## Ca₃SiO [Imma], Hᵢ center
HSE06 hybrid DFT results
(0/+) level relative to the valence band maximum: 0.59 eV
(0/+) level's depth below the conduction band minimum: 0.00 eV